* HgLi4Na2Pb (P4/mmm): DFT-PBEsol cell volume V (8 atoms) 165.2 Å³
* lithium magnesium germanate (Pmn21): DFT-r2SCAN cell volume V 172.2 Å³, number of formula units Z 2
* YFeVO4 (P21/m): PBE+U cell volume V (Z = 2) 185.1 Å³
* Ca3MnCuO5 (Imm2): MACE-MPA-0 (machine-learned potential) cell volume V (Z = 2) 259.3 Å³
* Tl2SeBr2Cl4 (I4/m): HSEsol cell volume V 497.7 Å³, number of formula units Z 2
* YBiN2 (R-3m): r²SCAN+rVV10 cell volume V (hexagonal axes) 187.0 Å³, number of atoms in the cell 12
* ordered Hf0.5Zr0.5C (P4/nmm): DFT-PBEsol cell volume V (8 atoms) 99.79 Å³
* AgBr3Fr4 (Cmmm): r²SCANh cell volume V (Z = 2) 851.4 Å³, volume per atom 53.21 Å³
* Al2H2V5 (C2/m): DFT-r2SCAN cell volume V (18 atoms) 208.3 Å³, volume per atom 11.57 Å³
* antifluorite dimagnesium stannide (Fm-3m): r²SCAN+D3(BJ) cell volume V (Z = 4) 302.8 Å³, volume per atom 25.23 Å³
* Ge2Ta3 (P4/mbm): DFT-PBEsol cell volume V (Z = 2) 162.5 Å³
* AgC3Zn5 (P-1): DFT-r2SCAN cell volume V 487.8 Å³, number of atoms in the cell 36
* double perovskite barium manganese tungstate: DFT-PBEsol (remark: not the ground state) cell volume V 539.4 Å³, number of atoms in the cell 40
* ordered Mg0.5Zn0.5O (P-4m2): PBEsol+U cell volume V 47.65 Å³, number of atoms in the cell 4
* NbO5Ta (P21/m): PET-MAD-S 1.6 (machine-learned potential) cell volume V 192.9 Å³, number of formula units Z 2
* ordered Hf0.25Zr0.25Ti0.5Si2 (Cm): DFT-PBEsol cell volume V (24 atoms) 360.9 Å³, volume per atom 15.04 Å³
* CdCu2S2Se2Ti (C2): HISS+SOC cell volume V (16 atoms) 348.7 Å³
* CScTeY (P-6m2): HISS cell volume V 161.1 Å³, number of formula units Z 2, volume per atom 20.14 Å³
* SnGeSb4Te5S3 (Cm): rev-vdW-DF2 cell volume V 822.6 Å³, number of formula units Z 2, volume per atom 29.38 Å³
* TeO2 (C2/c): rev-vdW-DF2 cell volume V 194.4 Å³, number of formula units Z 4, volume per atom 16.20 Å³
* tungsten triselenide (P6/mmm): PET-OMAD-S (machine-learned potential) cell volume V (Z = 3) 377.4 Å³
* BiMnO5Ti (Pbam): r²SCAN+U cell volume V (Z = 4) 392.6 Å³, volume per atom 12.27 Å³
* AcMoO6Pa (Pc): DFT-r2SCAN cell volume V 238.9 Å³, number of formula units Z 2
* O3Ta2 (P4/mmm): DFT-r2SCAN cell volume V 138.3 Å³, number of atoms in the cell 10, volume per atom 13.83 Å³
* BeCl4CsLi (I-4): r²SCAN+rVV10 cell volume V (Z = 2) 398.9 Å³
* BeF5Sb (P21): r²SCAN+rVV10 cell volume V 199.4 Å³, number of atoms in the cell 14
* CaCd2 (P6/mmm): MACE-MPA-0 (machine-learned potential) cell volume V 80.32 Å³, number of atoms in the cell 3, volume per atom 26.77 Å³
* boron monoselenide (C2/m): HSE06+D3 cell volume V (24 atoms) 378.2 Å³
* L12 AlCu3: SevenNet-0 (machine-learned potential) cell volume V 49.85 Å³, number of atoms in the cell 4, volume per atom 12.46 Å³
* PbSb2Te (R3m): r²SCAN+rVV10 cell volume V (hexagonal axes) 394.9 Å³, number of formula units Z 3
* RbNa4Ag3F12 (Im-3): DFT-r2SCAN cell volume V 567.2 Å³, number of atoms in the cell 40
* NbMo3Cu2Al6 (P3m1): DFT-PBEsol cell volume V 168.6 Å³, number of formula units Z 1